DFT results

| Crystal | Space group | System | Functional | Result |
|---|---|---|---|---|
| BaTeS3(011) | Pnma, No. 62 | top layer S, then Ba, from the bulk band edges | HSE06 hybrid DFT | CBM depth below vacuum 2.58 eV |
| Ti2NbAl3 | Cmmm | - | PET-MAD-S 1.6 (machine-learned potential) | average volume per atom 16.3 Å³/atom |
| K3PdH5 | P4/mbm, No. 127 | - | HSE06 hybrid DFT | calculated direct band gap 4.14 eV; calculated electronic band gap E_g with SOC included 4.13 eV |
| Zn2TeSe | R3m | Te on Zn's site, site 3a at 0 0 0, in the growth that favours it most | r²SCAN+rVV10 with HSE06 band edges | midgap formation energy 2.42 eV |